Calculated properties

At the r²SCAN+rVV10 level, Al2O3-La2O3 glass (molar ratio 80:20) (remark: a learned potential made the glass) shows a density ρ of 3.95 g/cm³.
According to DFT (r2SCAN), Al7BN8 (#8) has a density ρ of 3.30 g/cm³, a decomposition energy ΔEd (compound minus competing phases) of 136 meV per atom and a cohesive energy (E_coh) of 5.82 eV per atom.
At the r²SCAN+rVV10 level, Ge44Se29Sb14Te13 glass (remark: a learned potential made the glass) shows a density ρ of 5.21 g/cm³.
At the r²SCAN+rVV10 level, SnPt3HfSc2Sb2 (#119) shows a density ρ of 10.62 g/cm³, a decomposition energy ΔEd (compound minus competing phases) of 3 meV per atom and a cohesive energy (E_coh) of 5.95 eV per atom.
At the r²SCAN+rVV10 level, Sn3PdSr (#107) shows a density ρ of 7.04 g/cm³, a decomposition energy ΔEd (compound minus competing phases) of -22 meV per atom, a cohesive energy (E_coh) of 3.98 eV per atom and a DOS at EF of 0.36 per eV per atom.
According to DFT-PBEsol, WTaO4 (#113) has a density ρ of 10.44 g/cm³, a ⟨dNN⟩ of 1.991 Å, an a-axis lattice constant of 4.932 Å, a cell length c of 5.606 Å and an average nearest-neighbor distance at the 6-coordinate Ta site of 2.058 Å.
At the r²SCAN+rVV10 level, Ca3CdTe4 (P-43m) shows a density ρ of 3.73 g/cm³, a decomposition energy ΔEd (compound minus competing phases) of 275 meV per atom and a cohesive energy (E_coh) of 3.55 eV per atom.
At the DFT (r2SCAN) level, Sc4SeO2 (#166) shows a density ρ of 4.417 g/cm³, a ⟨dNN⟩ of 2.321 Å, an a-axis lattice constant of 3.375 Å, a cell length c of 33.25 Å and an average nearest-neighbor distance at the 6-coordinate O site of 2.276 Å.
At the DFT (r2SCAN) level, TlS2IO8 (C2/m) shows a density ρ of 4.09 g/cm³.
According to r²SCAN+rVV10, VS3 (#11) has a density ρ of 3.43 g/cm³ and a cohesive energy (E_coh) of 4.33 eV per atom.
At the r²SCAN+rVV10 level, SiO2–B2O3–ZrO2 glass (59.4 mol% SiO2, 14.3 mol% B2O3, 26.3 mol% ZrO2) (remark: a learned potential made the glass) shows a density ρ of 2.89 g/cm³.
According to DFT (r2SCAN), AuY2O4 (#139) has a density ρ of 7.68 g/cm³.